First-principles data

Task: estimate the DFT (r2SCAN) result for TiAuAl in P63/mmc.
Answer: frequency of the highest phonon mode 355 cm⁻¹, average phonon wavenumber 184 cm⁻¹, Debye temperature from the mean phonon frequency 352 K, widest gap in the phonon density of states 71 cm⁻¹, vibrational zero-point energy 34.1 meV per atom and gravimetric heat capacity at constant volume (298 K) 0.254 kJ/(kg K)

Q: What does r2SCAN+rVV10 give for Mg(BF4)2 in C2/m?
A: The frequency of the highest phonon mode is 1346 cm⁻¹, the maximum ωLO(Γ) is 1343 cm⁻¹, the average phonon wavenumber is 463 cm⁻¹, the Debye temperature from the mean phonon frequency is 888 K, the widest gap in the phonon density of states is 160 cm⁻¹ and the vibrational zero-point energy is 86.1 meV per atom.